When Ba2Ru (Fm-3m) is calculated with r2SCAN+rVV10, the volume of the conventional unit cell (12 atoms) is 399.6 Å³.